Computed values

Formula  Symmetry  Method  Result
MgAl₂  P6₃/mmc  r2SCAN meta-GGA  electric field gradient (EFG) V_zz at magnesium nuclei -0.18 ×10²¹ V/m²; EFG asymmetry parameter η at the Mg site 0.00; magnitude of e²qQ/h at the Mg site 0.844 MHz; maximum magnesium nuclear quadrupole resonance (NQR) frequency 0.253 MHz
Fr2PbTe2  Ibam  r²SCAN+rVV10  electric field gradient (EFG) V_zz at francium nuclei -6.83 ×10²¹ V/m²; EFG asymmetry parameter η at the Fr site 0.08; electric field gradient (EFG) V_zz at lead nuclei -4.94 ×10²¹ V/m²; EFG asymmetry parameter η at the Pb site 0.10; electric field gradient (EFG) V_zz at tellurium nuclei -17.3 ×10²¹ V/m²; EFG asymmetry parameter η at the Te site 0.72
Nb₃C₂P  P6₃/mmc  r2SCAN meta-GGA  electric field gradient (EFG) V_zz at carbon nuclei -0.03 ×10²¹ V/m²; electric field gradient (EFG) V_zz at phosphorus nuclei -1.36 ×10²¹ V/m²; EFG asymmetry parameter η at the P site 0.00
BaHgNiF₆  P-31c  r²SCAN+U  electric field gradient (EFG) V_zz at fluorine nuclei -6.19 ×10²¹ V/m²; EFG asymmetry parameter η at the F site 0.51
Na₂SrSn₄  C2/c  r2SCAN meta-GGA  electric field gradient (EFG) V_zz at sodium nuclei 0.48 ×10²¹ V/m²; EFG asymmetry parameter η at the Na site 0.77; magnitude of e²qQ/h at the Na site 1.20 MHz; maximum sodium nuclear quadrupole resonance (NQR) frequency 0.656 MHz; electric field gradient (EFG) V_zz at strontium nuclei -1.07 ×10²¹ V/m²; EFG asymmetry parameter η at the Sr site 0.61
Zr4FeSi  P4/mcc  r2SCAN meta-GGA  electric field gradient (EFG) V_zz at silicon nuclei 4.53 ×10²¹ V/m²; EFG asymmetry parameter η at the Si site 0.00
CsPdNpTe₃  P2₁/m  r²SCAN+rVV10  electric field gradient (EFG) V_zz at cesium nuclei -4.63 ×10²¹ V/m²; EFG asymmetry parameter η at the Cs site 0.51; magnitude of e²qQ/h at the Cs site 0.384 MHz; maximum cesium nuclear quadrupole resonance (NQR) frequency 0.080 MHz; electric field gradient (EFG) V_zz at palladium nuclei -10.6 ×10²¹ V/m²; EFG asymmetry parameter η at the Pd site 0.90
CrCo₃P₄  Pm  r2SCAN meta-GGA  electric field gradient (EFG) V_zz at chromium nuclei 5.24 ×10²¹ V/m²; EFG asymmetry parameter η at the Cr site 0.63; magnitude of e²qQ/h at the Cr site 19.0 MHz; maximum chromium nuclear quadrupole resonance (NQR) frequency 10.1 MHz
AgAu₄ZnAl₂  R-3m  r2SCAN meta-GGA  electric field gradient (EFG) V_zz at aluminum nuclei 0.41 ×10²¹ V/m²; EFG asymmetry parameter η at the Al site 0.00; magnitude of e²qQ/h at the Al site 1.45 MHz; maximum aluminum nuclear quadrupole resonance (NQR) frequency 0.435 MHz
CaBeB14  Imma  r2SCAN meta-GGA  electric field gradient (EFG) V_zz at calcium nuclei 3.67 ×10²¹ V/m²; EFG asymmetry parameter η at the Ca site 0.42; magnitude of e²qQ/h at the Ca site 3.62 MHz; maximum calcium nuclear quadrupole resonance (NQR) frequency 0.762 MHz; electric field gradient (EFG) V_zz at beryllium nuclei 0.67 ×10²¹ V/m²; EFG asymmetry parameter η at the Be site 0.84
BaSeCl  Immm  r²SCAN+rVV10  electric field gradient (EFG) V_zz at chlorine nuclei -0.71 ×10²¹ V/m²; EFG asymmetry parameter η at the Cl site 0.68; magnitude of e²qQ/h at the Cl site 1.40 MHz; maximum chlorine nuclear quadrupole resonance (NQR) frequency 0.750 MHz
HfPt₅As  P4/mmm  r2SCAN meta-GGA  electric field gradient (EFG) V_zz at hafnium nuclei -2.31 ×10²¹ V/m²; EFG asymmetry parameter η at the Hf site 0.00; magnitude of e²qQ/h at the Hf site 188 MHz; maximum hafnium nuclear quadrupole resonance (NQR) frequency 40.3 MHz; electric field gradient (EFG) V_zz at arsenic nuclei 3.87 ×10²¹ V/m²; EFG asymmetry parameter η at the As site 0.00
LiHfAl₆  P4/mmm  r2SCAN meta-GGA  electric field gradient (EFG) V_zz at lithium nuclei 0.07 ×10²¹ V/m²; EFG asymmetry parameter η at the Li site 0.00; magnitude of e²qQ/h at the Li site 0.069 MHz; maximum lithium nuclear quadrupole resonance (NQR) frequency 0.035 MHz; electric field gradient (EFG) V_zz at hafnium nuclei -5.01 ×10²¹ V/m²; EFG asymmetry parameter η at the Hf site 0.00
NaLiPuS₃  P2₁/m  r2SCAN meta-GGA  electric field gradient (EFG) V_zz at sodium nuclei -0.24 ×10²¹ V/m²; EFG asymmetry parameter η at the Na site 0.97; magnitude of e²qQ/h at the Na site 0.610 MHz; maximum sodium nuclear quadrupole resonance (NQR) frequency 0.349 MHz; electric field gradient (EFG) V_zz at lithium nuclei 0.067 ×10²¹ V/m²; EFG asymmetry parameter η at the Li site 0.17
Mg₂ZrTa₃N₆  C2/m  r2SCAN meta-GGA  electric field gradient (EFG) V_zz at magnesium nuclei -0.25 ×10²¹ V/m²; EFG asymmetry parameter η at the Mg site 0.07; magnitude of e²qQ/h at the Mg site 1.20 MHz; maximum magnesium nuclear quadrupole resonance (NQR) frequency 0.359 MHz; electric field gradient (EFG) V_zz at zirconium nuclei 2.88 ×10²¹ V/m²; EFG asymmetry parameter η at the Zr site 0.43
MgGa5  P-62m  r2SCAN meta-GGA  electric field gradient (EFG) V_zz at magnesium nuclei 0.19 ×10²¹ V/m²; EFG asymmetry parameter η at the Mg site 0.00; magnitude of e²qQ/h at the Mg site 0.913 MHz; maximum magnesium nuclear quadrupole resonance (NQR) frequency 0.274 MHz
La₃ScO₆  Cmc2₁  r2SCAN meta-GGA  electric field gradient (EFG) V_zz at scandium nuclei -5.84 ×10²¹ V/m²; EFG asymmetry parameter η at the Sc site 0.22; magnitude of e²qQ/h at the Sc site 31.1 MHz; maximum scandium nuclear quadrupole resonance (NQR) frequency 6.62 MHz
Hf₂VSi₂  P4/mbm  r2SCAN meta-GGA  electric field gradient (EFG) V_zz at hafnium nuclei 6.47 ×10²¹ V/m²; EFG asymmetry parameter η at the Hf site 0.50; magnitude of e²qQ/h at the Hf site 527 MHz; maximum hafnium nuclear quadrupole resonance (NQR) frequency 110 MHz; electric field gradient (EFG) V_zz at vanadium nuclei 1.24 ×10²¹ V/m²; EFG asymmetry parameter η at the V site 0.57
magnesite (MgCO3)  R-3c  r2SCAN meta-GGA  electric field gradient (EFG) V_zz at magnesium nuclei -0.49 ×10²¹ V/m²; EFG asymmetry parameter η at the Mg site 0.00; magnitude of e²qQ/h at the Mg site 2.35 MHz; maximum magnesium nuclear quadrupole resonance (NQR) frequency 0.706 MHz; electric field gradient (EFG) V_zz at carbon nuclei 3.17 ×10²¹ V/m²; EFG asymmetry parameter η at the C site 0.00
Co2RhCl8  C2/m  r²SCAN+U+rVV10  electric field gradient (EFG) V_zz at cobalt nuclei 8.85 ×10²¹ V/m²; EFG asymmetry parameter η at the Co site 0.12; magnitude of e²qQ/h at the Co site 89.9 MHz; maximum cobalt nuclear quadrupole resonance (NQR) frequency 19.2 MHz; electric field gradient (EFG) V_zz at rhodium nuclei -9.88 ×10²¹ V/m²; EFG asymmetry parameter η at the Rh site 0.02
NiRh₂Zn  P4/mmm  r2SCAN meta-GGA  electric field gradient (EFG) V_zz at zinc nuclei -0.02 ×10²¹ V/m²
Sr₃Sb₂O  Pbam  r²SCAN+rVV10  electric field gradient (EFG) V_zz at oxygen nuclei 1.05 ×10²¹ V/m²; EFG asymmetry parameter η at the O site 1; magnitude of e²qQ/h at the O site 0.651 MHz; maximum oxygen nuclear quadrupole resonance (NQR) frequency 0.172 MHz
Rb3U3ZrS8  R-3m  r²SCAN+rVV10  electric field gradient (EFG) V_zz at rubidium nuclei -6.55 ×10²¹ V/m²; EFG asymmetry parameter η at the Rb site 0.26; magnitude of e²qQ/h at the Rb site 21.2 MHz; maximum rubidium nuclear quadrupole resonance (NQR) frequency 10.7 MHz; electric field gradient (EFG) V_zz at zirconium nuclei -0.02 ×10²¹ V/m²
NaLiScCl5  C2/c  r²SCAN+rVV10  electric field gradient (EFG) V_zz at sodium nuclei -1.16 ×10²¹ V/m²; EFG asymmetry parameter η at the Na site 0.69; magnitude of e²qQ/h at the Na site 2.93 MHz; maximum sodium nuclear quadrupole resonance (NQR) frequency 1.58 MHz; electric field gradient (EFG) V_zz at lithium nuclei 0.034 ×10²¹ V/m²; EFG asymmetry parameter η at the Li site 0.11